SrSn(010)/tetragonal MoO$_{2}$(100) | r²SCAN+rVV10 | work of separation W$_{sep}$: 1.56 J m-2 | minimum distance across the interface d$_{min}$: 2.32 Å | V$_{CPD}$: -3.98 eV
Si(110)/AlInN$_{2}$(100) [wurtzite (11-20)] | r²SCAN+rVV10 | work of separation W$_{sep}$: 2.47 J m-2 | minimum distance across the interface d$_{min}$: 1.72 Å | interface dipole potential step ΔV: 1.04 eV
Ba$_{3}$SnO(100)/NaCl(100) | r²SCAN+rVV10 (remark: this method failed a lab check: work of separation) | work of separation W$_{sep}$: 0.500 J m-2
Al(100)/Nb$_{3}$Te$_{4}$(10$\bar{1}$0) | r²SCAN+rVV10 | work of separation W$_{sep}$: 1.40 J m-2 | minimum distance across the interface d$_{min}$: 2.69 Å
Fm-3m SnTe(100) on P63/mmc MnTe(10-10) | r²SCAN+rVV10 | work of separation W$_{sep}$: 0.279 J m-2 | minimum distance across the interface d$_{min}$: 3.61 Å | interface dipole potential step ΔV: -0.164 eV
NiAl(110)/MgGeAs$_{2}$(110) | r²SCAN+rVV10 (remark: this method failed a lab check: work of separation) | work of separation W$_{sep}$: 1.53 J m-2
Pmmn Cu3Al(100) on Pm-3m ThRh3(111) | r²SCAN+rVV10 | work of separation W$_{sep}$: 3.52 J m-2 | minimum distance across the interface d$_{min}$: 2.38 Å | V$_{CPD}$: 1.00 eV
HfSe$_{2}$(0001)/BP(111)B | r²SCAN+rVV10 | work of separation W$_{sep}$: 0.36 J m-2 | minimum distance across the interface d$_{min}$: 2.16 Å | interface dipole potential step ΔV: -0.17 eV